Calculated properties

1. tetragonal Al3 Co6 Hf2 Mo1 in P4/mmm, tetragonal: PBEsol a-axis lattice constant 2.984 Å, c-axis length 17.48 Å, crystallographic density Dx 9.468 g/cc, ⟨dNN⟩ 2.547 Å, minimum distance from Mo to its nearest neighbors 2.560 Å, distance from Mo to its farthest first-shell neighbor 2.984 Å
2. monoclinic C1 K2 O7 P1 Sc1 in P2_1/m, monoclinic: r2SCAN shifted to the HSE06 gap long-wavelength index of refraction 1.55, ε_inf 2.40, n at 589 nm 1.56, optical birefringence (λ → ∞) 0.076, birefringence at a wavelength of 589 nm 0.080, Abbe's number 60
3. hexagonal gadolinium indate: r2SCAN Pugh's ductility index (B/G) 2.50, longitudinal wave velocity 5.66 km/s, transverse elastic wave velocity vt 2.89 km/s, Debye sound velocity vD 3.24 km/s, Debye temp. 396 K, minimum lattice contribution to the thermal conductivity 1.1 W m⁻¹ K⁻¹
4. tetragonal In2 Mg1 in I4/mmm, tetragonal, +4.5% axial strain in the [110] direction: r2SCAN V/N 24.1 Å^3/atom
5. monoclinic Pd1 Pt3 Ta1 in C2/c, monoclinic: r2SCAN density of electronic states at εF 0.69 per eV per atom
6. BiMg2O2(PO4) in Cmcm, holes: r2SCAN + SOC Seebeck coefficient at 300 K and a carrier concentration of 1e+18 cm⁻³ 733 μV K⁻¹, Seebeck coefficient at 300 K and a carrier concentration of 1e+19 cm⁻³ 535 μV K⁻¹, Seebeck coefficient at 300 K and a carrier concentration of 1e+20 cm⁻³ 338 μV K⁻¹, Seebeck coefficient at 300 K and a carrier concentration of 1e+21 cm⁻³ 153 μV K⁻¹
7. monoclinic Au2 In1 Zn8 in C2/m, monoclinic: r2SCAN formation energy -0.03 eV atom⁻¹
8. rhombohedral S12 Si3 Y4 in R3c, rhombohedral: r2SCAN Y 4d orbital occupancy per atom 1.7, Si 3p orbital occupancy per atom 2.2, S 3p orbital occupancy per atom 4.7, occupied S 3p band centre relative to the VBM -2.41 eV